DFT results

As measured, VO (face-centred cubic, Fm-3m) has a formation enthalpy of -431.8 kJ/mol (298 K). When VO (R-3m) (started as C2/m) is calculated with LDA (remark: doubtful: it includes the strain energy of another functional's geometry), the formation enthalpy is -2.01 eV per atom. When TlAlMo2O8 (P-3m1) is calculated with HSE06, the optical permittivity ε_opt is 3.15, the refractive index (RI) is 1.78, the linear birefringence is 0.052, the reflectivity below the band gap is 0.078 and the electronic polarizability is 19.7 Å³ per formula unit. When Eu3LaSi4 (Pmm2) is calculated with r2SCAN, the DOS(E_F) is 0.59 per eV per atom. When BrSSm (Pmmn) is calculated with r²SCAN+rVV10, the mean atomic volume is 30.3 Å³/atom. When Ag2GeS3 (Cmc2_1) is calculated with r2SCAN (remark: signs depend on the cell's orientation), the piezoelectric modulus d15 is -13.8 pC/N, the piezoelectric modulus d24 is -14.1 pC/N, the piezoelectric modulus d31 is -3.7 pC/N, the piezoelectric modulus d32 is -2.5 pC/N and the piezoelectric modulus d33 is 3.9 pC/N. We ran HSE06 on a-SiAlON (28.1 at.% Si, 9.4 at.% Al, 46.9 at.% O and 15.6 at.% N) (remark: a learned potential made the glass) and found that its calculated band gap (tail states included) is 4.719 eV. We ran r2SCAN on CaCuF4 (I4/mcm) (at 300 K) and found that its median mean free path of heat carriers is 29 nm, its median group velocity of heat-carrying phonons is 2.9 km/s and its median relaxation time τ of the heat carriers is 9.1 ps. When Mn_Ru in B2 RuSi (on 1 of 16 sublattice sites) is calculated with r2SCAN, the substitution energy E_sub is 0.77 eV. When the H_i–In_Ga center in hexagonal GaN is calculated with HSE06, the metastable transition level ε(-/0) measured from the VBM is 2.20 eV and the metastable transition level ε(-/0) measured down from the CBM is 1.00 eV. We ran r²SCAN+rVV10 on BaNiTe3Y (C2/m) and found that its formation enthalpy is -1.39 eV per atom. When Ba6I5In (C2/m) is calculated with r²SCAN+rVV10, the number of electrons in occupied 5p states per Ba atom is 6.0, the occupied Ba 5p band centre relative to E_F is -14.99 eV, the number of electrons in occupied 5s states per In atom is 1.6, the occupied In 5s band centre relative to E_F is -4.67 eV, the number of electrons in occupied 5p states per In atom is 4.0 and the occupied In 5p band centre relative to E_F is -0.65 eV. When a neutral As vacancy in luzonite-type In3GaAs4 (P-43m) (As-rich) is calculated with r²SCAN+rVV10, the defect formation enthalpy ΔH_f is 2.45 eV. We ran r2SCAN on SrAlH4I (C2/m) and found that its hull distance is 34 meV/atom, its cohesive energy is 2.89 eV per atom, its mass density is 3.17 g cm⁻³ and its DFT+SOC formation energy is -0.606 eV per atom. We ran r2SCAN on Ba2ZnF6 (P-3m1) (-1.5% uniaxial strain along [0001]) and found that its min. optical phonon freq. at Γ (imag. as negative) is -42.64 cm-1, its mean electronic dielectric constant ε_∞ is 2.579, its directionally averaged long-wavelength refractive index is 1.606 and its optical anisotropy Δn (n_e − n_o) is -0.001. When chalcopyrite N2SiZn (under biaxial strain of +3% in the (110) plane, other dimensions fixed) is calculated with PBEsol (remark: without LO-TO splitting), the maximum zone-center phonon frequency (no LO-TO splitting) is 814 cm-1. We ran r2SCAN on Al8Cr4Sm (I4/mmm) (remark: 4f moments left out) and found that its magnetic moment is 0.00 Bohr magnetons per atom. We ran r2SCAN on LuYO2(O2) (Cm) and found that its NLO coefficient d_powder is 0.76 pm/V, its largest second-harmonic generation d coefficient for all-parallel polarisations is 1.70 pm/V and its Miller's rule coefficient Δ is 0.031 pm/V. We ran LDA on LaCu2Al3 (P6/mmm) and found that its mean atomic volume is 16.9 Å³/atom. When Co3Al2B2 (Cmmm) is calculated with r2SCAN, the rigidity modulus is 124 GPa and the elastic modulus is 310 GPa. When AcBeIrN (P4/nmm) is calculated with r2SCAN, the minimum beryllium–nitrogen bond distance d_min is 1.63 Å, the minimum iridium–beryllium bond distance d_min is 2.37 Å and the minimum actinium–nitrogen bond distance d_min is 2.62 Å. When the (001) surface of SrCo2GeN (Cmcm) (ending in SrGe over Co) is calculated with r2SCAN, the work function is 2.50 eV. We ran r²SCAN+rVV10 on AgAsCu2O4 (P1) and found that its max. atomic moment is 0.68 μ_B, its saturation magnetisation μ_0M_s is 0.01 T, its magnitude of the spin polarisation P at the Fermi energy is 7 % and its energy advantage of parallel spin alignment over the best alternative arrangement is -15 meV per magnetic atom. When Cu2SY6 (P2_1/c) is calculated with r2SCAN, the saturation magnetisation μ_0M_s is 0.070 T and the spin polarization at the Fermi level is 0.0 %. When Cu4Mg5Ni (P4/mmm) is calculated with r2SCAN, the bulk modulus −V(∂P/∂V) is 79.5 GPa.